Simulation summary

crystal	symmetry	system	theory	c [angstrom]	ρ_calc [g/cm³]	nearest-neighbor distance averaged over all atoms [angstrom]	shortest bond length from Ag to its first coordination sphere [angstrom]	distance from silver to the furthest atom in its first coordination sphere [angstrom]	perpendicular strain ε_⊥ along the (100) normal [%]
tetragonal HgCuAgGeSe4	I-4	(100)-plane biaxial strain: -0.5%	r²SCAN	11.28	6.381	2.463	2.622	2.624	0.686